DFT results

compound  space group  case  method  remark  specific surface energy [J/m2]
trigonal TmAgTe2(0001) surface  P3m1, #156  -  r2SCAN+rVV10  may be polar  0.45
orthorhombic Hf3AlN(010) surface  Cmcm, #63  outermost layer half a layer of Al, subsurface 2 Hf  DFT (r2SCAN)  -  2.24
low-pressure Mg3BN3(10-10) surface  -  -  DFT (r2SCAN)  -  1.09
monoclinic Pb4SnS5(010) surface  C2/m, #12  4.1 Å thick  DFT (LDA)  doubtful: it includes the strain energy of another functional's geometry  0.34
orthorhombic AgZn2F5(110) surface  Cmcm, #63  -  r2SCAN+rVV10  -  0.62
tetragonal ordered Ag2Te0.5S2.5(101) surface  I4/m, #87  -  DFT (r2SCAN)  -  0.37
tetragonal ordered Mg0.75Cd0.25Te(114) surface  P-4m2, #115  -  r2SCAN+rVV10  -  0.45
triclinic Gd3Y13O24(11-3) surface  P1, #1  -  DFT (r2SCAN)  -  1.07
tetragonal SrCoSi(001) surface  P4/nmm, #129  outermost layer Sr, subsurface Si  r2SCAN+rVV10  -  0.44
ScPtZn  Cmcm  (001) surface  DFT (r2SCAN)  -  1.52
tetragonal Ga2TeS2(211) surface  I4_1md, #109  -  DFT (r2SCAN)  may be polar  0.58
orthorhombic CuHg2Te3(110) surface  Imm2, #44  -  r2SCAN+rVV10  -  0.43
monoclinic Cu2SiS3(110) surface  -  -  DFT (r2SCAN)  -  0.42
La2Rh2Cd  P4/mbm  (210) surface  DFT (LDA)  perhaps lowered by a distortion  1.11
cubic Na6ZnBr8(210) surface  Fm-3m, #225  -  r2SCAN+rVV10  -  0.29
tetragonal PbCu2O4(211) surface  I4_1/a, #88  -  r2SCAN+U+rVV10  -  1.30
monoclinic KSc2NbS4(10-1) surface  P2/c, #13  -  DFT (r2SCAN)  perhaps lowered by a distortion  0.55
orthorhombic K2Nd(NO3)5·2H2O(010) surface  Fdd2, #43  outermost layer H (out of KOH), subsurface H, O, KO (out of KOH), N, 2 O, O, O, O, O, N, NdNO, N, O, O, O, O, 2 O, N, KOH, H, O, O, H, KOH and N  DFT (r2SCAN)  -  0.26
scheelite-type CaZnF4(001) surface  -  outermost layer 2 F, subsurface CaZn  DFT (r2SCAN)  -  0.61
trigonal Cs3H2I(01-13) surface  P-3m1, #164  -  r2SCAN+rVV10  -  0.18
SnGe3Te4  R3m  (10-11) surface  r2SCAN+rVV10  -  0.35
ThTiO4  I41/a  (112) surface  r2SCAN+rVV10  -  1.40
cubic ZrBe(100) surface  Pm-3m, #221  -  DFT (r2SCAN)  -  2.38
Er2Al  Pnma  (103) surface  DFT (r2SCAN)  -  1.29
monoclinic BaBiBS4(100) surface  C2/m, #12  outermost layer S, subsurface Bi  DFT (r2SCAN)  -  0.14
tetragonal MgBeS2(102) surface  I-42d, #122  -  DFT (r2SCAN)  -  0.63
orthorhombic La2Ni(210) surface  Pnma, #62  nonmagnetic calculation  DFT (r2SCAN)  -  0.83
orthorhombic La2ZnO4(131) surface  Cmce, #64  -  DFT (r2SCAN)  -  0.97
tetragonal ordered ZnSe0.5S0.5(100) surface  P-4m2, #115  -  DFT (r2SCAN)  -  0.47
rock salt SnTe(100) surface  -  -  r2SCAN+rVV10  -  0.35
double perovskite Sr2InIrO6(011) surface  -  outermost layer half a layer of In, subsurface O  DFT (r2SCAN)  -  1.16
orthorhombic Tb3Ru2Ge3(010) surface  Cmcm, #63  outermost layer 2 Tb, subsurface 2 Ge  DFT (r2SCAN)  -  1.00